{"compound": "Sn3PbSeS3", "space_group": "Imma, No. 74", "method": "SevenNet-l3i5 (machine-learned potential)", "cell volume V (Z = 4) [Å³]": 837.3}